| compound | symmetry | case | functional | remark | result | observed |
|---|---|---|---|---|---|---|
| Tl2TeCl6 | Fm-3m | - | r2SCAN+rVV10 | - | splitting of the top two valence bands 0.99 eV | - |
| Bi4Cu2Mg2Ba3 | P-3m1 | (0001) plane strained biaxially by +1% | GGA-PBEsol | - | volume per atom 31.5 Å3/atom | - |
| Zn3Cd4MgS8 | P3m1 | - | MACE-MPA-0 (machine-learned potential) | - | bulk modulus K 56 GPa | - |
| Bi4Ni4Zr3 | I-42m | T/K = 300 | r2SCAN meta-GGA | - | lattice thermal conductivity (κ_l) along [100] 6.3 W/m-K; κ_ph ∥ b 6.3 W/m-K; c-axis phonon thermal conductivity k_ph 6.3 W/m-K | - |
| SrB2C2 | I4/mcm | - | r2SCAN+SOC | The undoped crystal's own electrons and holes change the coefficient by 10 μV/K or more up to 10¹⁸ per cm³ at 600 K and up to 10¹⁹ at 900 K, and the second set's often at heavier doping and lower temperature too. Those values hang on the gap, and on giving electrons and holes the same relaxation time. r2SCAN usually makes a gap too narrow. HSE06 gives these bands a gap of 0.85 eV | relaxation-time-normalized electrical conductivity of the undoped crystal parallel to the a axis at 300 K 0.00010 ×10¹⁸ per Ω m s; relaxation-time-normalized electrical conductivity of the undoped crystal parallel to the a axis at 600 K 0.061 ×10¹⁸ per Ω m s; relaxation-time-normalized electrical conductivity of the undoped crystal parallel to the a axis at 900 K 0.70 ×10¹⁸ per Ω m s; undoped electrical conductivity over relaxation time along the c axis at 300 K 4.6e-05 ×10¹⁸ per Ω m s; undoped electrical conductivity over relaxation time along the c axis at 600 K 0.029 ×10¹⁸ per Ω m s; undoped electrical conductivity over relaxation time along the c axis at 900 K 0.33 ×10¹⁸ per Ω m s | - |
| δ-AlLiO2 | - | - | r2SCAN meta-GGA | - | band center of the strongest IR absorption 416 cm⁻¹; integrated intensity of the strongest infrared absorption band 1511 km/mol; combined IR intensity of all vibrational modes 2869 km/mol; highest polar longitudinal optical phonon frequency 860 cm⁻¹ | - |
| Ce2NiB10 | Pbam | - | r2SCAN meta-GGA | - | Fermi-level DOS projected onto Ce 5d orbitals (per eV per Ce atom) 0.19; Fermi-level DOS projected onto Ce 4f orbitals (per eV per Ce atom) 2.16; Fermi-level DOS projected onto Ni 3d orbitals (per eV per Ni atom) 0.34; Fermi-level DOS projected onto B 2p orbitals (per eV per B atom) 0.079 | - |
| MnNdSbO | P4/nmm | - | r2SCAN meta-GGA | - | neodymium phonon band centre 126 cm⁻¹; manganese phonon band centre 165 cm⁻¹; antimony phonon band centre 115 cm⁻¹; oxygen phonon band centre 379 cm⁻¹ | - |
| cubic perovskite ZnCsF3 | - | - | HSE06+BSE | - | ground-state direct-exciton binding energy 1.245 eV; BSE refractive index at 589 nm 1.646 | - |
| Ga2HfSc | Amm2 | - | r2SCAN meta-GGA | - | wavelength of the reflectance dip 460 nm; reflectivity at the dip wavelength 34 % | - |
| Bi3Ga2Au4 | C2/m | - | r2SCAN meta-GGA | - | plasma frequency ω_p 5.72 eV; rms electron group velocity at E_F 8.41 ×10⁵ m/s; bulk resistivity × electron mean free path 13.5 ×10⁻¹⁶ Ω m²; minimum plasma frequency 5.29 eV; ω_p,max 6.38 eV; ρ × λ (best axis) 11.8 ×10⁻¹⁶ Ω m² | - |
| Ga3AuCa | Cmcm | - | r2SCAN meta-GGA | - | real part of the dielectric function at 633 nm -4.0; ε″(633 nm) 15 | - |
| Rb5ICl4 | C2/m | - | r2SCAN+rVV10 | - | electron mass 15° off the [10−1] direction 0.41 m_0; electron mass 4° off the [101] direction 0.42 m_0; m_e* along b 0.43 m_0 | - |
| Hf5Ti | P-62m | - | r2SCAN meta-GGA | - | mean Bader charge on hafnium atoms -0.12 e; mean Bader charge on titanium atoms 0.63 e | - |
| EuF2 | Fm-3m | - | r2SCANh | - | zone-centre transverse optical phonon frequency 191 cm⁻¹ | zone-centre TO phonon 194 cm⁻¹ (fluorite, infrared-active F1u mode) |
| FeLu on amorphous SiO2 | - | - | r2SCAN with HSE06 band edges | a learned potential made the glass; doubtful | p-SBH 5.803 eV | - |